DFT results

With PBE, we obtain for SnSi in Pmma a cell volume of 220.4 Å³ and a number of formula units Z of 4.
Calculations on Al2S3 in Pbcn with PBEsol yield a cell volume of 332.8 Å³ and a number of formula units Z of 4.
Calculations on PdInF6 in P-1 with r2SCAN yield a cell volume of 108.6 Å³ and a number of atoms in the cell of 8.
With r2SCAN, we obtain for KNbMoO6 in R3m a cell volume (hexagonal axes, 27 atoms) of 368.0 Å³.
With SOGGA, we obtain for RhPdZnAl in P4mm a cell volume (Z = 1) of 53.40 Å³.
With optB88-vdW, we obtain for ZrZnInAl in Pmmm a cell volume (Z = 1) of 74.69 Å³.
Calculations on Ag2GaAl3 in P21/m with r2SCAN yield a cell volume of 216.5 Å³ and a number of formula units Z of 2.
With r2SCAN, we obtain for Ta3Pb in Cmmm (remark: doubtful) a cell volume (8 atoms) of 152.4 Å³.
Calculations on D023 ZrAl3 in I4/mmm with revTPSS yield a cell volume (16 atoms) of 273.9 Å³ and a volume per atom of 17.12 Å³.
Calculations on Ca2Ag in I4/mmm with r2SCAN yield a cell volume of 184.2 Å³, a number of formula units Z of 2 and a volume per atom of 30.70 Å³.
Calculations on MoPd3 in R-3m with HSE06 yield a cell volume (hexagonal axes) of 178.7 Å³, a number of formula units Z of 3 and a volume per atom of 14.89 Å³.
Calculations on chalcopyrite MgSnAs2 with HSE06 yield a cell volume of 442.6 Å³ and a number of atoms in the cell of 16.